Computed values

We ran r2SCAN+rVV10 on In2Bi (No. 69) and found that its imaginary dielectric function ε2 (interband only) at 0.5 eV is 47, its imaginary dielectric function ε2 (interband only) at 0.75 eV is 41, its imaginary dielectric function ε2 (interband only) at 1 eV is 41, its imaginary dielectric function ε2 (interband only) at 1.25 eV is 71, its imaginary dielectric function ε2 (interband only) at 1.5 eV is 57 and its imaginary dielectric function ε2 (interband only) at 2 eV is 36.

When CaIn4Ga2 (No. 125) is calculated with r2SCAN, the imaginary dielectric function ε2 (interband only) at 3 eV is 15 and the imaginary dielectric function ε2 (interband only) at 5 eV is 3.7.

When Sr3Hg2 (No. 127) is calculated with r2SCAN, the imaginary dielectric function ε2 (interband only) at 0.5 eV is 61, the imaginary dielectric function ε2 (interband only) at 0.75 eV is 54, the imaginary dielectric function ε2 (interband only) at 1 eV is 39, the imaginary dielectric function ε2 (interband only) at 1.25 eV is 24, the imaginary dielectric function ε2 (interband only) at 1.5 eV is 17 and the imaginary dielectric function ε2 (interband only) at 2 eV is 7.8.

When LaMg4Al2 (No. 65) is calculated with r2SCAN, the imaginary dielectric function ε2 (interband only) at 0.5 eV is 49, the imaginary dielectric function ε2 (interband only) at 0.75 eV is 37, the imaginary dielectric function ε2 (interband only) at 1 eV is 31, the imaginary dielectric function ε2 (interband only) at 1.25 eV is 31, the imaginary dielectric function ε2 (interband only) at 1.5 eV is 38 and the imaginary dielectric function ε2 (interband only) at 2 eV is 24.

We ran r2SCAN on SrNiPdZn (R3m) and found that its imaginary dielectric function ε2 (interband only) at 3 eV is 6.9 and its imaginary dielectric function ε2 (interband only) at 5 eV is 2.9.

When Pt12AuIn3 (No. 123) is calculated with r2SCAN, the imaginary dielectric function ε2 (interband only) at 0.5 eV is 108, the imaginary dielectric function ε2 (interband only) at 0.75 eV is 72, the imaginary dielectric function ε2 (interband only) at 1 eV is 40, the imaginary dielectric function ε2 (interband only) at 1.25 eV is 35, the imaginary dielectric function ε2 (interband only) at 1.5 eV is 31 and the imaginary dielectric function ε2 (interband only) at 2 eV is 28.

We ran r2SCAN on Y3Sc7Ni4 (No. 12) and found that its imaginary dielectric function ε2 (interband only) at 3 eV is 12 and its imaginary dielectric function ε2 (interband only) at 5 eV is 5.3.

When Mg2Ag5Zn5 (No. 12) is calculated with r2SCAN, the imaginary dielectric function ε2 (interband only) at 0.5 eV is 92, the imaginary dielectric function ε2 (interband only) at 0.75 eV is 56, the imaginary dielectric function ε2 (interband only) at 1 eV is 32, the imaginary dielectric function ε2 (interband only) at 1.25 eV is 19, the imaginary dielectric function ε2 (interband only) at 1.5 eV is 17 and the imaginary dielectric function ε2 (interband only) at 2 eV is 16.